Calculated properties

SbSe$_{2}$Tl in Cm, monoclinic
functional: r²SCAN+rVV10
magnetic moment per formula unit: 0.00 μB

Mn$_{2}$O$_{8}$V$_{3}$ in P6$_{3}$mc, hexagonal
functional: r²SCAN+U
magnetic moment per formula unit: 13.0 μB

HfRhSn in P$\bar{6}$2c, hexagonal
functional: r²SCAN
magnetic moment per formula unit: 0.00 μB

Sc5Ni8B6C7 in I4/mmm
functional: r²SCAN
magnetic moment per formula unit: 0.00 μB

CoI$_{4}$K$_{2}$ in P2$_{1}$/m, monoclinic
functional: GGA-PBEsol
remark: other calculations of this phase find no net moment
magnetic moment per formula unit: 3.00 μB

B3AsP2 in Cc
functional: HSE06+D3
magnetic moment per formula unit: 0.00 μB

AlCoV in Cmcm, orthorhombic
functional: GGA-PBEsol
magnetic moment per formula unit: 0.00 μB

Gd$_{3}$NiSi$_{2}$ in Pnma, orthorhombic
functional: r²SCAN
magnetic moment per formula unit: 22.30 μB

CuFe$_{2}$MnNi$_{6}$Pt$_{2}$ in I4mm, tetragonal
functional: AM05
remark: another spin order may be lower
magnetic moment per formula unit: 12.76 μB

Ba2CaFeMo2O9 in Pc
functional: r²SCAN
magnetic moment per formula unit: 0.00 μB

BrCaMnO$_{2}$ in C2/m, monoclinic
functional: r²SCAN+U
magnetic moment per formula unit: 0.00 μB

CoF$_{6}$K$_{2}$Pt in P4/m, tetragonal
functional: r²SCAN+U
magnetic moment per formula unit: 0.00 μB

LaOsN in P42/mmc
functional: r²SCAN
remark: the magnetic order is undecided
magnetic moment per formula unit: 0.15 μB

Zn2Ga3Ge5 in P2/c
functional: r²SCAN
magnetic moment per formula unit: 0.00 μB

Al$_{2}$CoMn in P4/mmm, tetragonal
functional: GGA-PBEsol
magnetic moment per formula unit: 1.49 μB

AuRb$_{2}$Sn in P$\bar{4}$m2, tetragonal
functional: r²SCAN
magnetic moment per formula unit: 0.00 μB

hexagonal NbSi$_{2}$
functional: GGA-PBEsol
magnetic moment per formula unit: 0.00 μB

CsNbS$_{2}$ in P6$_{3}$/mmc, hexagonal
functional: r²SCAN+rVV10
magnetic moment per formula unit: 0.00 μB

CSb$_{2}$Zr$_{2}$ in P$\bar{3}$m1, trigonal
functional: r²SCAN
magnetic moment per formula unit: 0.00 μB

Ag$_{2}$CoO$_{6}$TeZn in C2, monoclinic
functional: PBEsol+SOC
remark: another spin order may be lower
magnetic moment per formula unit: 3.00 μB

B$_{3}$MnNb in Cmcm, orthorhombic
functional: r²SCAN
magnetic moment per formula unit: 0.00 μB

Br$_{6}$CsU in R$\bar{3}$m, rhombohedral
functional: r²SCAN+U
magnetic moment per formula unit: 0.00 μB

PrNiF6 in P-1
functional: r²SCAN+U
remark: 4f moments left out
magnetic moment per formula unit: 0.00 μB

La$_{2}$RhZn in P2$_{1}$/m, monoclinic
functional: r²SCAN
magnetic moment per formula unit: 0.00 μB